tetragonal Zr4FeZn3 in No. 123 | r2SCAN with spin–orbit coupling | magnetic anisotropy constant: 0.11 MJ/m³
monoclinic Cs3Pr2PmS6 in No. 12, nitrogen substituting for sulfur, Wyckoff 8j, x = 0.23, y = 0.34, z = 0.69 | r2SCAN+rVV10 with HSE06 band edges (remark: further charges may be stable) | zero phonon line (electron capture at charge 0): 2.03 eV | relaxation energy (electron capture at charge 0): 0.80 eV | mean phonon energy (electron capture at charge 0): 24 meV | lower bound on the Huang Rhys factor (electron capture at charge 0): 32.8 | classical barrier to nonradiative capture (electron capture at charge 0): 0.47 eV | emission peak if radiative (electron capture at charge 0): 1.23 eV
rhombohedral Sc3Hf2N4 in No. 166, ε = +1% along [0001], all other strain components zero | r²SCAN | density of states within about 0.2 eV of the Fermi level: 0.315 states/eV per atom | energy relative to the unstrained cell: 1.314 meV/atom | uniaxial stress, positive in tension: 3.114 GPa
hexagonal LaCo6As4 in No. 187 | r²SCAN | bulk modulus: 104 GPa
tetragonal Ag2ScInS4 in No. 82 | r²SCAN | electrons per atom (filled shells, S 3p): 4.8 | band centre from the valence band top (filled shells, S 3p): -2.47 eV
triclinic BaCu2SnSeS3 in No. 1 | r2SCAN with spin–orbit coupling (remark: The undoped crystal's own electrons and holes change the coefficient by 10 μV/K or more up to 10¹⁸ per cm³ at 900 K, and the second set's often at heavier doping and lower temperature too. Those values hang on the gap, and on giving electrons and holes the same relaxation time. r2SCAN usually makes a gap too narrow. HSE06 gives these bands a gap of 1.97 eV) | undoped Seebeck coefficient (600 K): -658 μV/K | undoped Seebeck coefficient (900 K): -428 μV/K
MnTaVO6 in P-31c | r2SCAN with spin–orbit coupling | orbital moments (spins along c, Mn): -0.004 μB
Ti6PtTe2 in P-62m | r²SCAN | bulk modulus: 133 GPa